{"compound": "bcc molybdenum", "method": "r²SCAN", "unit cell volume (2 atoms) [Å³]": 31.30, "volume per atom [Å³]": 15.65}
{"compound": "zinc-blende aluminium arsenide", "method": "PBE+D3", "volume of the unit cell (8 atoms) [Å³]": 184.5, "volume per atom [Å³]": 23.07}
{"compound": "trigonal ordered MgS₀.₂₅Se₀.₅Te₀.₂₅", "space_group": "#156", "method": "r²SCAN", "unit cell volume [Å³]": 216.5, "number of atoms in the cell": 8, "volume per atom [Å³]": 27.06}
{"compound": "trigonal In₃AlP₄", "space_group": "#156", "method": "PET-MAD-S 1.6 (machine-learned potential)", "unit cell volume [Å³]": 194.9, "number of formula units Z": 1}